Simulation summary

crystal & symmetry & functional & result \\
\hline
ZrMo$_4$STe$_9$ & No. 8 & r2SCAN+rVV10 & volume of the unit cell (30 atoms) 779.1 Å³ \\
Zn$_2$BaPAs & No. 156 & DFT (LDA) & volume of the unit cell (Z = 1) 108.3 Å³; volume per atom 21.67 Å³ \\
BeCu$_4$ & No. 11 & DFT (r2SCAN) & volume of the unit cell 108.1 Å³; number of atoms in the cell 10 \\
PtRaSi & No. 187 & DFT (r2SCAN) & volume of the unit cell 80.34 Å³; number of formula units Z 1; volume per atom 26.78 Å³ \\
Pb$_4$MgSSe$_4$ & No. 107 & DFT (PBE) & volume of the unit cell (20 atoms) 561.2 Å³ \\
ordered Li$_{0.5}$Na$_{0.5}$AgI$_2$ & No. 121 & r2SCAN+rVV10 & volume of the unit cell (16 atoms) 570.2 Å³ \\
Al$_2$Sr$_2$O$_5$ & No. 12 & DFT (PBEsol) & volume of the unit cell 227.7 Å³; number of formula units Z 2; volume per atom 12.65 Å³ \\
PbCH$_5$SBr$_3$ & No. 6 & DFT (r2SCAN) & volume of the unit cell (Z = 1) 218.1 Å³; volume per atom 19.83 Å³ \\
B19′ CuZr & - & DFT (r2SCAN) & volume of the unit cell (Z = 2) 69.72 Å³; volume per atom 17.43 Å³ \\
MoSSe & No. 156 & r2SCAN+D3(BJ) & volume of the unit cell 171.9 Å³; number of formula units Z 3 \\
L21 SnCuRh$_2$ & - & AM05 & volume of the unit cell 229.0 Å³; number of atoms in the cell 16 \\
Lu$_4$YLa$_3$O$_{12}$ & No. 6 & DFT (PBEsol) & volume of the unit cell (20 atoms) 282.7 Å³ \\
zinc oxide & No. 87 & PET-MAD-S 1.6 (machine-learned potential) & volume of the unit cell (16 atoms) 224.1 Å³; volume per atom 14.00 Å³ \\
MoCu & Pmma & DFT (r2SCAN) & volume of the unit cell 54.43 Å³; number of atoms in the cell 4 \\
KSi$_2$O$_4$Cl & No. 12 & r2SCAN+rVV10 & volume of the unit cell (Z = 8) 1280 Å³; volume per atom 20.00 Å³ \\
Al2BAs3 & Imm2 & DFT (PBEsol) & volume of the unit cell 233.5 Å³; number of formula units Z 2 \\
sulvanite-type Cu$_3$NbTe$_4$ & - & DFT (PBEsol) & volume of the unit cell 201.4 Å³; number of atoms in the cell 8 \\
ZnMg$_3$Cd$_2$Te$_6$ & No. 1 & DFT (r2SCAN) & volume of the unit cell 400.0 Å³; number of atoms in the cell 12 \\
FeMn$_4$W & No. 65 & DFT (r2SCAN) & volume of the unit cell 162.7 Å³; number of formula units Z 2 \\
Fe$_4$VNb$_3$Sb$_4$ & No. 215 & DFT (r2SCAN) & volume of the unit cell 204.0 Å³; number of formula units Z 1 \\
Sc3Y2N5 & Immm & PET-OMAD-S (machine-learned potential) & volume of the unit cell 248.3 Å³; number of formula units Z 2; volume per atom 12.42 Å³ \\
CoFe$_4$Si$_5$ & No. 166 & DFT (r2SCAN) & volume of the unit cell (hexagonal axes, Z = 3) 306.9 Å³; volume per atom 10.23 Å³ \\
Magnéli phase V5O9 & P-1 & BLYP & volume of the unit cell (28 atoms) 293.7 Å³; volume per atom 10.49 Å³ \\
CsErZnTe3 & Cmcm & vdW-DF2 & volume of the unit cell (24 atoms) 942.0 Å³ \\
Sn$_4$AgRh$_2$ & No. 166 & DFT (r2SCAN) & volume of the unit cell (hexagonal axes, Z = 3) 445.4 Å³ \\
CuK$_3$Cl$_5$ & No. 97 & r2SCAN+U+rVV10 & volume of the unit cell (Z = 4) 967.7 Å³ \\
Rh$_3$Ta & No. 139 & MACE-MPA-0 (machine-learned potential) & volume of the unit cell 238.0 Å³; number of atoms in the cell 16 \\
antifluorite Rb2S & Fm-3m & DFT (PBEsol) & volume of the unit cell (Z = 4) 451.8 Å³ \\
Al$_2$GaInP$_3$As & No. 25 & PET-OMat-S (machine-learned potential) & volume of the unit cell 182.4 Å³; number of formula units Z 1 \\
Os$_2$LuGe$_2$ & No. 139 & DFT (PBEsol) & volume of the unit cell (Z = 2) 171.7 Å³ \\
sodium tetrathiovanadate & No. 114 & r2SCAN+rVV10 & volume of the unit cell (16 atoms) 341.9 Å³ \\
ordered Hf$_{0.5}$Ti$_{0.5}$N & No. 129 & DFT (PBE) & volume of the unit cell 86.29 Å³; number of atoms in the cell 8 \\